[DD-RSH-CAM] Sr2TbAlSe5 in Cmc21, Se vacancy, site 4a at 0 0.5 0.91 (remark: further charges may be stable; 4f levels left out): (+2/0) CTL above the VBM = 1.70 eV, (+2/0) CTL below the CBM = 1.19 eV
[HSE06 hybrid DFT] TlHgGaF6 in P312, Tl on Hg's site: (+1/−1) CTL above the VBM = 1.92 eV, (+1/−1) CTL below the CBM = 1.97 eV
[r²SCAN with HSE06 band edges] NH4ScAs2O7 in P2_1/c, monoclinic, Si incorporated on the As sublattice (Si_As), crystallographic site 4e, x/a = 0.13, y/b = 0.59, z/c = 0.83 (remark: The perfect crystal gains by a distortion that a defect or a carrier set off in another calculation, so it is probably unstable at 0 K, and these numbers are for the undistorted form): (+1/0) CTL above the VBM = 0.25 eV, (+1/0) CTL below the CBM = 5.64 eV, (0/−1) CTL above the VBM = 1.57 eV, (0/−1) CTL below the CBM = 4.32 eV
[DD-RSH-CAM] InCd2AgS4 in I-42m, tetragonal, Y incorporated on the Cd sublattice (Y_Cd): (+1/0) CTL above the VBM = 2.27 eV, (+1/0) CTL below the CBM = 0.03 eV